Al3GaS2Se4 (Cm); MACE-MPA-0 (machine-learned potential); volume of the unit cell 561.7 Å³; number of formula units Z 2
V₂OS₃ (C2/m); r2SCAN+rVV10; volume of the unit cell 2297 Å³; number of atoms in the cell 144; volume per atom 15.95 Å³
wurtzite HgSe; Stillinger-Weber (force field); volume of the unit cell 112.6 Å³; number of formula units Z 2; volume per atom 28.15 Å³
Hf₂N₂Se (P3̄m1); AM05; volume of the unit cell (5 atoms) 72.91 Å³
C₁₁H₁₂O₂S₂ (P2₁); r2SCAN+rVV10; volume of the unit cell (54 atoms) 530.8 Å³
TlSbO3 (R-3); MACE-MPA-0 (machine-learned potential) (remark: doubtful: it relaxed to a cell whose proportions differ from the given one's by over 8%); volume of the unit cell (hexagonal axes, 30 atoms) 604.3 Å³; volume per atom 20.14 Å³
C14 Laves phase CaLi₂ (P6₃/mmc); PET-OMat-S (machine-learned potential); volume of the unit cell 332.0 Å³; number of formula units Z 4
BaSr₄Pd (C2/c); DFT-r2SCAN; volume of the unit cell (24 atoms) 1188 Å³
AgBiGe₂Se₆ (C2/c); r2SCAN+rVV10; volume of the unit cell (40 atoms) 1063 Å³
TaVPd2Al2 (P-4m2); DFT (LDA); volume of the unit cell (Z = 1) 100.3 Å³; volume per atom 16.72 Å³
RuCu₄Ni₄ (I4/mmm); DFT-PBEsol; volume of the unit cell 201.7 Å³; number of atoms in the cell 18
Hf₅Ru₄Co (P4/mmm); PET-OMat-S (machine-learned potential); volume of the unit cell 168.0 Å³; number of formula units Z 1
CaRhN (P4/mmm); MS-PBEl; volume of the unit cell (3 atoms) 49.90 Å³
Ca₂AuIn₃ (Cm); PET-OMat-S (machine-learned potential); volume of the unit cell 314.4 Å³; number of atoms in the cell 12
TaVSi2As2 (P4mm); DFT-HSE06; volume of the unit cell (6 atoms) 89.76 Å³
SrAg2BiF8 (P-1); DFT-r2SCAN; volume of the unit cell 181.2 Å³; number of formula units Z 1
Sn2S3Se (Cm); PET-MAD-S 1.6+D3(BJ) (machine-learned potential); volume of the unit cell (24 atoms) 568.6 Å³; volume per atom 23.69 Å³
W₃TaMo₂Al₂ (Pmm2); DFT (LDA); volume of the unit cell (8 atoms) 121.3 Å³; volume per atom 15.16 Å³
CaAu₂Zn₃ (P6/mmm); DFT-r2SCAN; volume of the unit cell 109.9 Å³; number of atoms in the cell 6
NaKSe (Cmme); MACE-MPA-0 (machine-learned potential); volume of the unit cell (Z = 4) 424.1 Å³; volume per atom 35.34 Å³
Ti₃Pd₄Si₄ (Immm); DFT-r2SCAN; volume of the unit cell (Z = 2) 329.4 Å³
CdCl2 (Fm-3m); PET-MAD-S 1.6+D3(BJ) (machine-learned potential); volume of the unit cell 272.8 Å³; number of atoms in the cell 12
w-AlN; MACE-MPA-0+D3(BJ) (machine-learned potential); volume of the unit cell (Z = 2) 41.68 Å³
TiHfC₂ (P4/mmm); DFT-PBEsol; volume of the unit cell 44.59 Å³; number of formula units Z 1; volume per atom 11.15 Å³